| crystal | space group | theory | remark | result |
|---|---|---|---|---|
| Ba31O31HBr | P1 | r²SCAN, quasi-harmonic to first order, at constant pressure, with the electrons' part, if any | - | Cp(300 K) from r2SCAN 1517 J/(mol K) |
| melt-quenched amorphous Co–Zr–B (73 at.% Co, 7 at.% Zr and 20 at.% B) | - | DFT-r2SCAN | a learned potential made the glass | S_vib at T = 300 K 3.13 k_B per atom; ZPE 47.7 meV per atom |